Task: estimate the hybrid DFT (HSE06) result for triclinic Rh₂MnSe₆ (space group P-1).
Answer: theoretical energy band gap 0.00 eV

Task: estimate the DFT (r2SCAN) result for MnFe2Co (space group I4/mmm).
Answer: theoretical energy band gap 0.00 eV

Q: What does r²SCAN+rVV10 give for Ag3SeAt (space group P21)?
A: The theoretical energy band gap is 0.31 eV.

Task: estimate the hybrid DFT (HSE06) result for Hf6Mo2WPd3 (space group Cmmm).
Answer: theoretical energy band gap 0.00 eV

Q: What does hybrid DFT (HSE06) give for trigonal Ca₂SnS₃ (space group P-3m1)?
A: The theoretical energy band gap is 2.27 eV.

Q: What does DFT (PBEsol) give for orthorhombic Au₃SbO₆ (space group Cmmm)?
A: The theoretical energy band gap is 0.00 eV.

Task: estimate the hybrid DFT (HSE06) result for orthorhombic Rb₂SnBr₄ (space group Cmmm).
Answer: theoretical energy band gap 3.37 eV

Task: estimate the hybrid DFT (HSE06) result for monoclinic CdNiF₅ (space group C2/c).
Answer: theoretical energy band gap 2.99 eV

Q: What does revTPSS give for Ta2TiCo9 (space group R3m)?
A: The theoretical energy band gap is 0.00 eV.

Task: estimate the hybrid DFT (HSE06) result for trigonal CsYHgF₆ (space group P312).
Answer: theoretical energy band gap 5.42 eV

Task: estimate the hybrid DFT (HSE06) result for monoclinic Zn₂(O₂)(SeO₄)₂ (space group P2₁/c).
Answer: theoretical energy band gap 4.90 eV

Q: What does DFT-LDA give for tetragonal ordered MgS₀.₈Te₀.₂ (space group I-4m2) (+1.5% biaxial strain in the (001) plane)?
A: The theoretical energy band gap is 1.62 eV.

Task: estimate the hybrid DFT (HSE06) result for tetragonal Hf₈Rh₂AgAu (space group I4/mmm) (-3% biaxial strain in the (110) plane).
Answer: theoretical energy band gap 0.00 eV

Task: estimate the DFT (r2SCAN) result for NiAs-type manganese antimonide.
Answer: theoretical energy band gap 0.00 eV

Task: estimate the DFT (r2SCAN) result for Si3Nb2C2N3 (space group R3m) (at 16 GPa).
Answer: theoretical energy band gap 0.00 eV

Task: estimate the DFT (PBEsol) result for tetragonal Ta₇TiAu₄ (space group I4mm).
Answer: theoretical energy band gap 0.00 eV